ScTiP2 in R-3m; r²SCAN+rVV10; magnetic moment per atom 0.00 μB/atom
Li2MnCl4 in C2/m; r²SCAN+rVV10; formation energy with respect to competing phases 27 meV atom⁻¹
K2TiF6 in P-3m1; r²SCAN+rVV10; ρ 3.17 g/cm^3; formation energy with respect to competing phases -65 meV atom⁻¹; cohesive energy per atom 4.92 eV atom⁻¹; vs experiment: density 3.012 g/cm³ (trigonal)
Cs2Rb2MoO5 in C2; r²SCAN; V/N 21.8 Å^3/atom
Rh2CdTe in Fm-3m; r²SCAN; magnetic moment per atom 0.00 μB/atom
SrCoO3 in P4/mmm; r²SCAN+U; ρ 5.77 g/cm^3; formation energy with respect to competing phases 81 meV atom⁻¹; DOS at the Fermi level 0.26 per eV per atom; vs experiment: SrCoO3 (perovskite, Pm-3m): density 5.605 g/cm³ (from unit-cell volume)
Sb8Se5STe6 in P1, two-dimensional crystal, 1-layer; PBE+D3(BJ) (remark: doubtful); cleaving energy 0.40 J/m^2
Zn2BeMoN4 in I-4; the RPA on the volume (on PBEsol's orbitals); RPA equilibrium volume 11.00 Å^3/atom
Rb2KGe3Cl9 in P-1; r²SCAN+rVV10; V/N 28.9 Å^3/atom
ScSbTe3, two-dimensional crystal, 180°-twisted bilayer with Te directly above non-interfacial Te; r²SCAN+D3(BJ); adhesion energy between the two layers 0.289 J/m^2
CsRb2Na3P2 in P3m1, gap: HSE06, wavelength: 589, thickness: 500; an independent-particle absorption spectrum (r²SCAN, shifted to HSE06's gap); computed offset of the absorption edge above Eg 0.17 eV; index of refraction n for 589 nm light 2.58; birefringence Δn at 589 nm 0.143
Sb2O3 in Iba2; r²SCAN; conduction-band density of states effective mass 0.57 m_e; m*e along the lightest axis 0.50 m_e; electron effective mass in the heaviest direction 0.67 m_e; vertical energy gap from the conduction band edge to the next band up 1.13 eV; hole density-of-states effective mass 1.11 m_e; smallest principal effective mass of holes 0.98 m_e
CuPt-type InGaAs2, (0001) plane strained biaxially by +2.4%; GGA-PBE; min. optical phonon freq. at Γ (imag. as negative) 49.55 cm⁻¹
K2TcCl6 in Fm-3m; LDA; TDDFT absorption depth at 30.4 nm 52.0 nm; TDDFT absorption depth at 58.4 nm 9.6 nm; TDDFT reflectance at 30.4 nm 0.47 %; TDDFT reflectance at 58.4 nm 8.0 %; absorption length ratio L_abs(30.4 nm)/L_abs(58.4 nm) 5.4
Si3C2Ge in P3m1, pressure: 6 GPa; MS2 (remark: doubtful: the average over energy may be far from the value at the Fermi level itself, and can even change the other way); N(E) within ~0.4 eV of EF 0.195 states/eV per atom
TiVAlN in P-3m1; r²SCAN; magnetic moment per atom 0.00 μB/atom
Nb3Au in Pm-3n; vdW-DF-cx (remark: doubtful: it includes the strain energy of another functional's geometry); formation energy from the elements -0.09 eV atom⁻¹
CrN2 in Fd-3m; r²SCAN (remark: the magnetic order is undecided); magnetic moment per atom 0.00 μB/atom
Ba2Nb5O9 in P4/mmm; r²SCAN; modulus of rigidity 115 GPa; elastic modulus (E) 289 GPa
KLuF4 in Pmma; r²SCAN; magnetic moment per atom 0.00 μB/atom
AlB2As3 in I-4m2; PBEsol on HSE06 bands + SOC; electron mobility averaged over all directions at 300 K 331.7 cm²/Vs; 300 K electron mobility parallel to the basal plane 394.6 cm²/Vs; c-axis electron mobility μn (300 K) 205.9 cm²/Vs; directionally averaged hole mobility at 300 K 1549 cm²/Vs; hole mobility perpendicular to the c axis at 300 K 1639 cm²/Vs; μh,c (300 K) 1369 cm²/Vs
Ba2ZnO3 in Cmcm; DD-r²SCANH with spin-orbit coupling; computed bandgap 4.21 eV
PON in Pna21; HSE; computed minimum direct energy gap 6.79 eV; ρ 2.66 g/cm^3; formation energy with respect to competing phases 14 meV atom⁻¹
LiCuO2 in C2/m; PBEsol0; computed Eg (direct) 3.456 eV